Computed values

r²SCAN run on YCo3Ge2 in P6/mmm, #191 finished: K_0 = 166 GPa
r²SCAN run on Sr2IrO3 in Immm, #71 finished: unscreened Drude plasma energy = 3.36 eV, unscreened plasma energy (minimum over polarisation directions) = 0.11 eV, energy of the lowest plasmon mode = 2.74 eV, interband threshold energy E_ib = 5.36 eV, above-plasmon transparency window width = 2.62 eV, solar absorptivity of the opaque material = 60 %
HSE run on NbPdGa in I4mm, #107 finished: calculated energy band gap = 0.00 eV
r²SCAN+rVV10 run on defect chalcopyrite CdAl2Se4 in I-4 finished: rms atomic displacement of cadmium per Cartesian direction at 298 K = 0.124 Å, rms atomic displacement of aluminum per Cartesian direction at 298 K = 0.104 Å, rms atomic displacement of selenium per Cartesian direction at 298 K = 0.106 Å